Calculated properties

Compound	Space group	Method	Remark	K0 [GPa]	observed
LaCo3Cr4O12	Im-3	r2SCAN+U	-	221	-
BaCu2Si2	Cmcm	r2SCAN	-	59	-
Dy2Au2In	P4/mbm	r2SCAN	-	92	-
Ti2AuGa3	Imm2	r2SCAN	-	132	-
RbGaO2	I-42d	PBEsol	-	68	-
Janus SnSeS	P3m1	r2SCAN+rVV10	-	34	-
Ba3ScMo2O9	Cm	r2SCAN+U	-	157	-
Fe8Al2Si	C2/m	r2SCAN	-	150	-
Hf2FeCu3Al2	P3m1	r2SCAN	-	141	-
TaNbV2N4	Pmm2	MACE-MPA-0 (machine-learned potential)	-	321	-
SnZnSeTe	Pm	SevenNet-l3i5 (machine-learned potential)	-	11	-
high-temperature GeS2	-	r2SCAN+rVV10	-	15	GeS2 (amorphous): bulk modulus 13.5 GPa
CaLaAuSe3	Cmcm	r2SCAN+rVV10	-	52	-
trigonal Cs3Sb2Cl9	P-3m1	r2SCAN+rVV10	-	16	-
AsSe2	P-3m1	r2SCAN+rVV10	-	37	-
NiCo5Se8	F-43m	r2SCAN	-	90	-
Sr2Ni3CuGe2	P3m1	r2SCAN	-	77	-
Cs3KH4	Cmmm	HSE06	-	10	-
Gd2Re3Os	P6_3/mmc	r2SCAN	-	207	-
Mg4Au3Sb	I4/mmm	r2SCAN	-	74	-
Li2SeO4·H2O	P2_1	r2SCAN	-	22	-
MoFeIrGe	F-43m	PET-OMat-S (machine-learned potential)	not the ground state	192	-
CaNbBi2O8	Cmmm	SevenNet-0 (machine-learned potential)	-	114	-
1T-VCl2	P-3m1	r2SCAN+rVV10	-	25	bulk modulus 22.5 GPa